DFT results

Calculations on La3IrO7 (Cmcm) with PBEsol (remark: other calculations of this phase find no net moment) yield a M_tot of 1.84 μB per formula unit.
With r2SCAN, we obtain for FeThS3 (Cmcm) a total magnetic moment per formula unit of 0.00 μB.
With r2SCAN+rVV10, we obtain for zinc-blende GeSi (F-43m) a net magnetic moment of 0.00 μB/formula unit.
With LDA, we obtain for CuFeP (P-62m) (remark: another spin order may be lower) a net moment of 1.84 μB/formula unit.
With WC, we obtain for L12 Ni3Pt a magnetic moment per formula unit of 2.57 μB.
With r2SCAN, we obtain for Li2Sb (Fm-3m) a total spin moment per formula unit of 0.00 μB.
With PBEsol, we obtain for W2MnPtNi2 (P4mm) (remark: not the ground state) a magnetic moment of 2.36 μB/formula unit.
With r2SCAN, we obtain for Cu5Si3 (P-3) a magnetic moment per formula unit of 0.00 μB.
Calculations on MnOsCoNi5 (Pmm2) with r2SCAN (remark: another spin order may be lower) yield a M_tot of 9.96 μB per formula unit.
With PBE, we obtain for VFeC (P3m1) (remark: another spin order may be lower) a magnetic moment per formula unit of 0.99 μB.
With r2SCAN, we obtain for V3NiP4O16 (Pm) a total magnetic moment per formula unit of 0.84 μB.
With r2SCAN, we obtain for Sc2MgN (Pmmn) (remark: the magnetic order is undecided) a magnetic moment per formula unit of 0.47 μB.
Calculations on TlTaS3 (Pnma) with r2SCAN yield a magnetic moment of 0.00 μB/formula unit.
With LDA, we obtain for Co2SiGe (P4/mmm) (remark: another spin order may be lower) a magnetic moment of 0.71 μB/formula unit.
With r2SCAN, we obtain for Sr8Zr2Ta19Fe14Co2Ir5Ge5Sb16S8 (Imm2) a total spin moment per formula unit of 0.00 μB.
Calculations on Co2Ru2NiAg (Amm2) with PBEsol (remark: another spin order may be lower) yield a magnetic moment of 2.57 μB per formula unit.
Calculations on HfNb2TiO8 (Cmm2) with LDA yield a total spin moment of 0.00 μB per formula unit.
With r2SCAN, we obtain for CoPt (Pmma) (remark: not the ground state) a total magnetic moment of 0.00 μB/formula unit.
Calculations on monoclinic Sr2ZnWO6 with PBE yield a magnetic moment of 0.00 μB per formula unit.
With RPBE, we obtain for Rb4CuPBr3 (P-6m2) a net magnetic moment of 0.00 μB/formula unit.
With LDA, we obtain for Cs2NaCrI6 (P-3m1) (remark: other calculations of this phase find no net moment) a total spin moment of 3.0 μB/formula unit.
With HSE06, we obtain for Cs3KNiO4 (Cm) (remark: another spin order may be lower) a total magnetic moment of 2.00 μB per formula unit.
Calculations on Mn3Ta2O8 (I41/a) with r2SCAN (remark: in its own antiferromagnetic order) yield a total magnetic moment per formula unit of 0.00 μB.
Calculations on CuReO4 (C2/c) with r2SCAN yield a magnetic moment per formula unit of 0.00 μB.
With r2SCAN, we obtain for KCaRu4P4 (Cmmm) a total spin moment of 0.00 μB/formula unit.
Calculations on Mg2PN3 (Cmc21) with PBE yield a total magnetic moment per formula unit of 0.00 μB.
With HSE06, we obtain for Mg2HgZnS4 (I-42m) a magnetic moment of 0.00 μB per formula unit.
With r2SCAN, we obtain for NiTi2V2N3 (P21/m) a net moment of 0.00 μB/formula unit.
With r2SCAN, we obtain for Bi2ScReO8 (P-1) a total magnetic moment per formula unit of 0.00 μB.
With r2SCAN, we obtain for Fe4CuP (P-3m1) a net magnetic moment of 10.12 μB per formula unit.
Calculations on Cs3Mn2Cl8 (R-3m) with r2SCAN+U+rVV10 (remark: the magnetic order is undecided) yield a total magnetic moment per formula unit of 9.00 μB.
With r2SCAN, we obtain for Pr3Pt3Sb4 (I-43d) (remark: 4f moments left out) a net magnetic moment of 0.00 μB/formula unit.